Simulation summary

formula	space group	system	functional	reflectivity at 589 nm [%]	real refractive index (589 nm)	589 nm extinction coefficient	real refractive index (193 nm)	193 nm extinction coefficient
trigonal Mo3CrAl2C2	P3m1, #156	+4.5% shear, axes [1-100] and [11-20]	DFT-PBEsol	41.82	3.225	2.079	2.003	2.839